Computed values

Formula  Space group  Functional  Result
monoclinic KLi₂SbSeS₃  Cm, monoclinic  DFT-PBEsol  bulk modulus 26 GPa
cubic ScIrCoGa  F4̄3m, cubic  SevenNet-0 (machine-learned potential)  longitudinal speed of sound in a polycrystal 4.385 km/s; transverse speed of sound in a polycrystal 1.528 km/s; elastic Debye temperature 211.6 K